DFT results

compound; symmetry; theory; B quadrupolar coupling magnitude [MHz]; maximum boron nuclear quadrupole resonance (NQR) frequency [MHz]; electric field gradient V_zz at As [×10²¹ V/m²]; quadrupole asymmetry parameter for arsenic; As quadrupolar coupling magnitude [MHz]; maximum arsenic nuclear quadrupole resonance (NQR) frequency [MHz]
Mg2Rh5B2As; P4/mbm; r2SCAN; 0.313; 0.179; 9.65; 0.00; 72.6; 36.3